{"formula": "SnIrMnTi", "sg": "F-43m", "xc": "r²SCAN", "total magnetic moment per atom [μB per atom]": 0.00}
{"formula": "Al3Ga2P3Sb2", "sg": "R3m", "case": "constrained to the Ga2Al3P3As2 lattice", "xc": "r²SCAN", "wavenumber of the lowest-lying optical phonon at the Brillouin zone centre (negative if imaginary) [cm-1]": 30.79}
{"formula": "Ni6ScSi4", "sg": "P-6m2", "xc": "r²SCAN", "Drude plasma frequency [eV]": 3.09, "root-mean-square Fermi velocity [×10⁵ m/s]": 2.99, "ρλ [×10⁻¹⁶ Ω m²]": 18.9, "smallest intraband plasma frequency [eV]": 2.87, "maximum plasma energy ħω_p [eV]": 3.49, "product of resistivity and electron mean free path along the most favourable axis [×10⁻¹⁶ Ω m²]": 14.0}
{"formula": "In2Pt4Y3", "sg": "C2/m", "xc": "r²SCAN", "electric field gradient V_zz at In [×10²¹ V/m²]": 19.3, "electric field gradient asymmetry η at the indium nucleus": 0.08, "size of the In NMR quadrupolar coupling C_Q [MHz]": 360, "position of the highest-frequency peak in the indium NQR spectrum [MHz]": 59.9}
{"formula": "Au2CdHfSe2Te2", "sg": "Fmm2", "case": "on the lattice of Ag2CdHfSe2Te2", "xc": "HSE06", "mean nearest-neighbour (NN) spacing [Å]": 2.659, "⟨d⟩ from the Au site to its 4 NNs [Å]": 2.722}
{"formula": "BiFrO3", "sg": "R-3", "xc": "r²SCAN", "conduction-band density-of-states effective mass [m_e]": 0.46, "CB effective density of states at 300 K [per cm³]": 7.9e+18, "energy distance from the lowest conduction band to the next [eV]": 2.11, "hole effective mass [m_e]": 12, "DOS effective mass m*_DOS (holes) [m_e]": 24, "effective DOS N_v (T = 300 K) [per cm³]": 3e+21}
{"formula": "Sr2Al", "sg": "C2/m", "xc": "optB86b-vdW", "total magnetic moment per atom [μB per atom]": 0.00}
{"formula": "film of Fm-3m holmium monotelluride (100) on Fm-3m potassium chloride (100), coincidence cell 2", "xc": "r2SCAN+rVV10", "minimum distance across the interface d_min [Å]": 2.80, "interface dipole potential [eV]": 1.03}